Cs$_{2}$SrCdBr$_{6}$ (P2$_{1}$/c, No. 14) | r2SCAN+rVV10 | volume of the conventional unit cell (20 atoms): 729.4 Å³
LaNi2Ge (R-3m) | vdW-DF2 | volume of the conventional unit cell (hexagonal axes): 237.1 Å³ | number of atoms in the cell: 12
orthorhombic perovskite KNbO$_{3}$ | PET-OMAD-S+D3(BJ) (machine-learned potential) | volume of the conventional unit cell (Z = 2): 125.7 Å³
ScCoPdIn (F$\bar{4}$3m, No. 216) | r2SCAN | volume of the conventional unit cell (16 atoms): 264.6 Å³
alpha-SnO | LDA | volume of the conventional unit cell (4 atoms): 66.08 Å³
ScTeCl (Pmmn, No. 59) | PET-OMAD-S+D3(BJ) (machine-learned potential) | volume of the conventional unit cell: 156.8 Å³ | number of formula units Z: 2
Zr$_{5}$C$_{2}$P$_{3}$ (R$\bar{3}$m, No. 166) | LDA | volume of the conventional unit cell (hexagonal axes, Z = 3): 462.7 Å³
HgCdSeS (R3m, No. 160) | r2SCAN+rVV10 | volume of the conventional unit cell (hexagonal axes): 323.5 Å³ | number of formula units Z: 3
TiRhSi (P2$_{1}$/m, No. 11) | r2SCAN | volume of the conventional unit cell: 257.4 Å³ | number of formula units Z: 6
Li$_{4}$MnNiN$_{2}$ (Pmma, No. 51) | r2SCAN | volume of the conventional unit cell: 170.9 Å³ | number of formula units Z: 2 | volume per atom: 10.68 Å³
Ba2ZrTiSe6 (Fm-3m) | r2SCAN | volume of the conventional unit cell (40 atoms): 1095 Å³
HfGe2SSe5 (Cm) | r2SCAN+D3(BJ) | volume of the conventional unit cell (Z = 2): 428.9 Å³
ScGa4Al3N8 (Pm) | PBEsol | volume of the conventional unit cell: 181.9 Å³ | number of formula units Z: 1
ScRhTe (F-43m) | r2SCAN+rVV10 | volume of the conventional unit cell (12 atoms): 245.0 Å³
Hf$_{2}$CSi (Imm2, No. 44) | PBEsol | volume of the conventional unit cell: 114.1 Å³ | number of atoms in the cell: 8 | volume per atom: 14.26 Å³
PbTcCl$_{6}$ (C2/m, No. 12) | r2SCAN+rVV10 | volume of the conventional unit cell (Z = 2): 451.0 Å³ | volume per atom: 28.19 Å³
TaMo$_{4}$Se$_{10}$ (P1, No. 1) | r2SCAN+D3(BJ) | volume of the conventional unit cell: 308.4 Å³ | number of formula units Z: 1 | volume per atom: 20.56 Å³
Zr3Ti5Co2Ag6 (I4mm) | EAM (force field) (remark: doubtful: it relaxed to a cell whose proportions differ from the given one's by over 8%) | volume of the conventional unit cell (32 atoms): 564.3 Å³ | volume per atom: 17.63 Å³
Cr$_{4}$SbP$_{7}$ (P1, No. 1) | MACE-MPA-0 (machine-learned potential) | volume of the conventional unit cell (12 atoms): 164.3 Å³
CoPtTe$_{2}$ (P$\bar{3}$m1, No. 164) | PBE | volume of the conventional unit cell (Z = 1): 79.62 Å³ | volume per atom: 19.91 Å³
CsLiSO$_{4}$ (Pnma, No. 62) | revPBE | volume of the conventional unit cell (28 atoms): 512.1 Å³
In3SbTe2 (C2/m) | PET-OMAD-S (machine-learned potential) | volume of the conventional unit cell (12 atoms): 340.4 Å³
Zr2TiN3 (I4/mmm) | PBE | volume of the conventional unit cell: 137.2 Å³ | number of formula units Z: 2 | volume per atom: 11.43 Å³
Nd$_{2}$Rh$_{4}$Sn$_{3}$ (Cmce, No. 64) | r2SCAN | volume of the conventional unit cell (Z = 4): 726.1 Å³
Ti$_{2}$Au (I4/mmm, No. 139) | vdW-DF-cx | volume of the conventional unit cell (Z = 2): 99.84 Å³
NiTi$_{3}$S$_{6}$ (R$\bar{3}$, No. 148) | r2SCAN | volume of the conventional unit cell (hexagonal axes): 515.4 Å³ | number of atoms in the cell: 30
CdSn2Se2Te (P3m1) | r2SCAN | volume of the conventional unit cell (Z = 1): 165.5 Å³
α-Mg$_{3}$Sb$_{2}$ | PET-OMat-S (machine-learned potential) | volume of the conventional unit cell: 132.7 Å³ | number of formula units Z: 1
Hf2Zr4S3 (P-1) | PET-MAD-S 1.6 (machine-learned potential) | volume of the conventional unit cell: 180.0 Å³ | number of atoms in the cell: 9
TcO3 (Pm-3m) | r2SCAN | volume of the conventional unit cell: 52.02 Å³ | number of atoms in the cell: 4
Ti2TaCu3 (Pmmm) | r2SCAN-L (remark: doubtful: it relaxed to a cell whose proportions differ from the given one's by over 8%) | volume of the conventional unit cell (Z = 1): 86.94 Å³ | volume per atom: 14.49 Å³
LiBaN (Pca2$_{1}$, No. 29) | r2SCAN+rVV10 | volume of the conventional unit cell (Z = 8): 435.8 Å³